Computed values

hexagonal CdS by DFT (PBEsol) → cell volume V (Z = 2) 98.82 Å³